Mg2Ni2Sn [Immm]; DFT-r2SCAN; Ni 3d contribution to N(EF) in states per eV per Ni atom: 0.50; Sn 5s contribution to N(EF) in states per eV per Sn atom: 0.048; Sn 5p contribution to N(EF) in states per eV per Sn atom: 0.54
Y6Si2AsTe3 [C2/m]; r2SCAN+rVV10; Y 4d contribution to N(EF) in states per eV per Y atom: 0.32; Si 3p contribution to N(EF) in states per eV per Si atom: 0.077; As 4s contribution to N(EF) in states per eV per As atom: 0.001; As 4p contribution to N(EF) in states per eV per As atom: 0.042; Te 5s contribution to N(EF) in states per eV per Te atom: 0.001; Te 5p contribution to N(EF) in states per eV per Te atom: 0.048